Calculated properties

full-Heusler DyPd2Bi, compare: mixture; PBE against the same mixture; ΔE_PBE vs. competing-phase mixture: 79 meV/atom
Ca2(OH)4·3H2O (C2), compare: mixture; PBE against the same mixture; ΔE_PBE vs. competing-phase mixture: 11 meV/atom
LiOCN (R3m), compare: mixture; PBE against the same mixture; ΔE_PBE vs. competing-phase mixture: 119 meV/atom
dehydroxylated pyrophyllite (Al2Si4O11) (P-1), compare: mixture; PBE against the same mixture; ΔE_PBE vs. competing-phase mixture: 14 meV/atom